First-principles data

1. Cs2HgUCl6 (P2_1/m, #11): r2SCAN+rVV10 electrons per atom (filled shells, Cs 5p) 6.0, band centre from the valence band top (filled shells, Cs 5p) -8.11 eV, electrons per atom (filled shells, Hg 5d) 10, band centre from the valence band top (filled shells, Hg 5d) -5.01 eV, electrons per atom (filled shells, U 6d) 2.2, electrons per atom (filled shells, U 5f) 2.8
2. RuW2Se4 (P-1, #2): r2SCAN electrons per atom (filled shells, Ru 4d) 7.0, band centre from the valence band top (filled shells, Ru 4d) -3.05 eV, electrons per atom (filled shells, W 5d) 4.9, band centre from the valence band top (filled shells, W 5d) -3.07 eV, electrons per atom (filled shells, Se 4p) 4.3, band centre from the valence band top (filled shells, Se 4p) -3.54 eV
3. C4H6N8S2 (P21/c): r2SCAN+rVV10 electrons per atom (filled shells, S 3p) 3.8, band centre from the valence band top (filled shells, S 3p) -2.94 eV
4. BaRhZn (P-6m2, #187): r2SCAN electrons per atom (filled shells, Ba 5p) 6.0, band centre from the Fermi level (filled shells, Ba 5p) -13.46 eV, electrons per atom (filled shells, Rh 4d) 9.0, band centre from the Fermi level (filled shells, Rh 4d) -1.53 eV, electrons per atom (filled shells, Zn 3d) 10, band centre from the Fermi level (filled shells, Zn 3d) -7.03 eV